DFT results

Br1 Ca2 I5 K2 (No. 38) | r2SCAN | unit-cell volume (20 atoms): 784.9 Å³
Al2 Fe2 Mn2 Si5 (No. 116) | r2SCAN | unit-cell volume (Z = 4): 528.9 Å³
B6 Fe4 La3 Os4 (No. 42) | SevenNet-0 (machine-learned potential) | unit-cell volume (Z = 4): 906.0 Å³
α-ZrSi (Pnma) | PBEsol | unit-cell volume (Z = 4): 138.3 Å³
MnP-type NiSi (Pnma) | PBEsol | unit-cell volume (8 atoms): 94.44 Å³
Cu1 O8 Rh4 Zn1 (No. 216) | PET-OMAD-S (machine-learned potential) | unit-cell volume: 609.6 Å³ | number of formula units Z: 4 | volume per atom: 10.89 Å³
Ba1 Mg2 Te3 (No. 9) | r2SCAN | unit-cell volume: 3479 Å³ | number of atoms in the cell: 96
Al1 Ga1 S1 Te2 (No. 9) | PBEsol | unit-cell volume (20 atoms): 563.8 Å³
NbH2 (P63mc) | r2SCAN | unit-cell volume: 46.92 Å³ | number of atoms in the cell: 6
K2LiP (P63/mmc) | LAK | unit-cell volume: 216.2 Å³ | number of atoms in the cell: 8 | volume per atom: 27.03 Å³
Co1 O2 Zn1 (No. 156) | rigid-ion Morse (force field) (remark: not the ground state) | unit-cell volume: 47.18 Å³ | number of formula units Z: 1
RbNaTa2O6 (P4/mmm) | PBE | unit-cell volume: 130.3 Å³ | number of formula units Z: 1 | volume per atom: 13.03 Å³
Al2 B2 Co1 Mn2 (No. 65) | r2SCAN | unit-cell volume (Z = 2): 141.8 Å³
Zr5Se4 (I4/m) | PET-MAD-S 1.6 (machine-learned potential) | unit-cell volume (Z = 2): 403.5 Å³
RbCl2 (I4/mmm) | AM05 | unit-cell volume (Z = 4): 426.9 Å³
Mo1 Nb1 S8 W2 (No. 25) | rev-vdW-DF2 | unit-cell volume: 217.8 Å³ | number of atoms in the cell: 12
K2 Lu1 O4 Y1 (No. 10) | r2SCAN | unit-cell volume: 124.9 Å³ | number of formula units Z: 1 | volume per atom: 15.61 Å³
In15BTe8S16 (Cm) | HSEsol | unit-cell volume: 2398 Å³ | number of atoms in the cell: 80
Al5 Ga1 N5 Sb1 (No. 156) | r²SCAN+rVV10 | unit-cell volume: 156.8 Å³ | number of formula units Z: 1 | volume per atom: 13.07 Å³
Fe2 Ge1 Sc6 (No. 71) | r2SCAN | unit-cell volume: 718.6 Å³ | number of formula units Z: 4 | volume per atom: 19.96 Å³
Ir2 Y3 Zn9 (No. 71) | r2SCAN | unit-cell volume (28 atoms): 481.3 Å³ | volume per atom: 17.19 Å³
Cd1 Eu1 Ge1 S4 (No. 40) | B3LYP | unit-cell volume: 731.4 Å³ | number of formula units Z: 4
Ti3Nb3C4N2 (P4mm) | r2SCAN | unit-cell volume (Z = 1): 126.6 Å³
YThTe4I (Pmm2) | r²SCAN+rVV10 | unit-cell volume: 273.5 Å³ | number of formula units Z: 1 | volume per atom: 39.07 Å³
Co1 Pd1 (No. 194) | PBEsol | unit-cell volume (Z = 2): 51.33 Å³
Bi1 Ge2 Sb1 Te5 (No. 8) | PET-MAD-S 1.6 (machine-learned potential) | unit-cell volume: 590.4 Å³ | number of atoms in the cell: 18
Cr3F8 (P2) | r2SCAN | unit-cell volume: 147.0 Å³ | number of formula units Z: 1
Ir2Cu2Ag (C2/m) | r2SCAN | unit-cell volume (10 atoms): 138.4 Å³ | volume per atom: 13.84 Å³
LiBeBO3 (P-1) | r2SCAN | unit-cell volume: 101.0 Å³ | number of formula units Z: 2
Ag2 Ba1 S2 Se2 Sn1 (No. 5) | r²SCAN+rVV10 | unit-cell volume (Z = 2): 419.7 Å³ | volume per atom: 26.23 Å³
Cl1 Li3 N1 Ni1 (No. 187) | r2SCAN | unit-cell volume: 132.7 Å³ | number of atoms in the cell: 6
Mo1 Si5 Ti1 W2 (No. 8) | r2SCAN | unit-cell volume (Z = 2): 251.8 Å³